DFT results

Task: estimate the r2SCAN result for TiNi<sub>15</sub>Si<sub>4</sub> (No. 123).
Answer: shear modulus 111 GPa and elastic modulus (E) 287 GPa

Q: What does HSE06 give for LaCuGe<sub>2</sub> (No. 166)?
A: The lowest zone-center optical phonon frequency (negative if imaginary) is 98.03 cm-1.

Task: estimate the r2SCAN result for ordered Mg<sub>2</sub>Ta<sub>0.5</sub>Nb<sub>0.5</sub>N<sub>3</sub> (No. 5).
Answer: mass per unit volume 6.055 g/cm3, mean nearest-neighbor separation 2.126 Å, a 5.353 Å, b lattice parameter 9.257 Å, c 5.349 Å and conventional unit-cell parameter β 109.7 degrees

Q: What does r2SCAN give for hexagonal delafossite YCuO<sub>2</sub>?
A: The lowest zone-center optical phonon frequency (negative if imaginary) is 38.44 cm-1, the mean phonon thermal conductivity κ<sub>ph</sub> at a temperature of 300 K is 21.05 W m⁻¹ K⁻¹, the phonon thermal conductivity perpendicular to the c-axis at 300 K is 18.61 W m⁻¹ K⁻¹ and the direction-averaged lattice contribution to the thermal conductivity at 300 K with every element isotopically pure is 21.38 W m⁻¹ K⁻¹.

Task: estimate the r2SCAN+U result for InCr(BO<sub>3</sub>)<sub>2</sub> (No. 148).
Answer: net spin moment 0.30 μ_B/atom

Q: What does HSE06 give for holes in RbNdSe<sub>2</sub> (No. 166)?
A: The thermopower S with 1e+18 carriers/cm³ at 600 K is 635 μV K⁻¹, the thermopower S with 1e+19 carriers/cm³ at 600 K is 437 μV K⁻¹, the thermopower S with 1e+20 carriers/cm³ at 600 K is 245 μV K⁻¹ and the thermopower S with 1e+21 carriers/cm³ at 600 K is 95 μV K⁻¹.

Q: What does r2SCAN+rVV10 give for 1L-ZrS<sub>2</sub> on an In (001) electrode?
A: The unrelaxed W<sub>sep</sub> is 0.553 J/m^2, the interfacial spacing is 2.896 Å, the WF of the contact is 4.069 eV and the change in vacuum level upon adsorption of the 2D material is 1.204 eV.

Task: estimate the r2SCAN result for Hg<sub>3</sub>BeS<sub>4</sub> (No. 121).
Answer: F<sub>vib</sub>(50 K) 36 meV/atom, F<sub>vib</sub>(100 K) 29 meV/atom, F<sub>vib</sub>(200 K) 5 meV/atom, F<sub>vib</sub>(298 K) -28 meV/atom, F<sub>vib</sub>(600 K) -172 meV/atom and F<sub>vib</sub>(1000 K) -421 meV/atom

Task: estimate the r2SCAN result for Er3CuGeS7 (P63).
Answer: upper limit of the phonon spectrum 433 cm-1, frequency of the uppermost LO branch as q → 0 433 cm-1, average phonon frequency ⟨ω⟩ 204 cm-1, first-moment Debye temperature 391 K, largest gap in the vibrational density of states (VDOS) 25 cm-1 and zero-point energy 37.9 meV/atom

Q: What does optB88-vdW give for IrB (P-6m2)?
A: The density of states N(E) averaged over approximately E<sub>F</sub> ± 0.2 eV is 0.424 states/eV per atom and the ⟨v<sub>F</sub>⟩ is 4.133 10⁵ m/s.

Q: What does HSE06 give for delafossite SmCuO<sub>2</sub>?
A: The largest local spin magnetic moment μ<sub>spin</sub> is 5.019 Bohr magnetons.

Q: What does r2SCAN+rVV10 give for C<sub>16</sub>H<sub>20</sub>Cl<sub>2</sub>FeMnN<sub>6</sub>O<sub>2</sub> (No. 2)?
A: The Mn atomic magnetic moment μ(Mn) is 4.27 Bohr magnetons and the Cl atomic magnetic moment μ(Cl) is 0.03 Bohr magnetons.

Task: estimate the r2SCAN+U result for ZnMnWO<sub>6</sub> (No. 102).
Answer: energy above the convex hull 59 meV/atom and mass per unit volume 7.11 g/cm3

Q: What does r2SCAN give for La2PtSi (Amm2)?
A: The imaginary part of the interband dielectric function at 0.5 eV is 37, the imaginary part of the interband dielectric function at 0.75 eV is 45, the imaginary part of the interband dielectric function at 1 eV is 26, the imaginary part of the interband dielectric function at 1.25 eV is 32, the imaginary part of the interband dielectric function at 1.5 eV is 25 and the imaginary part of the interband dielectric function at 2 eV is 18.

Task: estimate the r2SCAN+U result for Tl<sub>4</sub>V<sub>3</sub>F<sub>10</sub> (No. 139).
Answer: absolute value of the spin moment μ<sub>S</sub> at the V site (SOC included) 2.25 Bohr magnetons

Task: estimate the r2SCAN result for a film of Pb on InP (100).
Answer: interfacial energy 0.532 J/m^2

Task: estimate the r2SCAN result for YPdAg (No. 107).
Answer: width of the photon-energy range with hyperbolic dispersion 0.00 eV and mean imaginary part of the interband dielectric function from 800 to 2500 nm 27

Q: What does r2SCAN+rVV10 give for a (101)-oriented surface of CaPm2TlN (P4/mmm)?
A: The work function Φ is 2.40 eV.

Task: estimate the r2SCAN result for WC-type molybdenum mononitride.
Answer: net spin moment 0.00 μ_B/atom

Task: estimate the r2SCAN with HSE06 band edges result for a zinc self-interstitial in ordered Cd<sub>0.5</sub>Zn<sub>0.5</sub>O (No. 33) (remark: further charges may be stable).
Answer: transition level ε(+2/+1) measured from the VBM 1.53 eV, transition level ε(+2/+1) measured down from the CBM 0.07 eV, transition level ε(+1/0) measured from the VBM 1.58 eV and donor ionization energy (+1/0) 0.02 eV

Task: estimate the MS0 result for ordered AlP<sub>0.5</sub>Sb<sub>0.5</sub> (No. 160).
Answer: theoretical electronic band gap 0.90 eV

Task: estimate the r2SCAN+rVV10 result for a film of TaB<sub>2</sub> (10-11) [P6/mmm] on Ni<sub>3</sub>N (10-11) [P6<sub>3</sub>22].
Answer: W<sub>sep</sub> 4.94 J/m^2, closest atomic contact across the interface 1.92 Å and contact potential V<sub>c</sub> 0.04 eV

Task: estimate the RPA, on RPBE's structures result for the (110) surface of zircon-type LuVO4 (I41/amd) (sites: 1).
Answer: E<sub>ads</sub>^RPA(OH) 1.80 eV

Q: What does r2SCAN+rVV10 give for Na<sub>2</sub>MgSi (No. 194)?
A: The mass per unit volume is 1.75 g/cm3, the energy above the convex hull of competing phases is 4 meV/atom and the crystal binding energy relative to isolated atoms is 2.31 eV per atom.

Task: estimate the r2SCAN result for SrRu2Si2 (Fddd).
Answer: principal EFG component V<sub>zz</sub> at the Sr site 6.77 ×10²¹ V/m², strontium electric field gradient (EFG) asymmetry parameter 0.40, Sr NQCC (absolute value) 50.0 MHz, highest nuclear quadrupole resonance frequency of strontium 8.22 MHz, principal EFG component V<sub>zz</sub> at the Ru site 8.47 ×10²¹ V/m² and ruthenium electric field gradient (EFG) asymmetry parameter 0.12

Task: estimate the HSE06 result for CdZn3Te4 (P-43m) (on the lattice of PbZn3Te4) (remark: without LO-TO splitting).
Answer: highest-frequency Γ mode without LO–TO splitting 153 cm-1

Q: What does HSE06 give for GST124 (No. 160) (uniaxially strained by +2.4% along [11-20])?
A: The theoretical electronic band gap is 0.32 eV.

Task: estimate the r2SCAN result for Ce<sub>2</sub>GeNbN<sub>5</sub> (No. 36).
Answer: Ce 5d contribution to N(E<sub>F</sub>) in states per eV per Ce atom 0.11, Ce 4f contribution to N(E<sub>F</sub>) in states per eV per Ce atom 1.63, Ge 4s contribution to N(E<sub>F</sub>) in states per eV per Ge atom 0.006, Ge 4p contribution to N(E<sub>F</sub>) in states per eV per Ge atom 0.012, Nb 4d contribution to N(E<sub>F</sub>) in states per eV per Nb atom 0.45 and N 2p contribution to N(E<sub>F</sub>) in states per eV per N atom 0.042

Task: estimate the r2SCAN+U result for SrPuO4 (C2/m).
Answer: formation energy -2.92 eV per atom

Task: estimate the r2SCAN+rVV10 result for BaBi3 (C2/m).
Answer: compression modulus 31 GPa

Task: estimate the BLYP result for hexagonal ZrO (P-62m).
Answer: formation energy -2.78 eV per atom

Task: estimate the r2SCAN + SOC result for Fr<sub>2</sub>KGaCl<sub>6</sub> (No. 225).
Answer: Δ<sub>SO</sub> 0.066 eV, valence-band spin splitting 0.00 meV, linear-in-k valence-band spin-splitting parameter 0.00 eV Å, SOC-induced conduction-band spin splitting 0.00 meV and linear spin-splitting coefficient of the conduction band 0.00 eV Å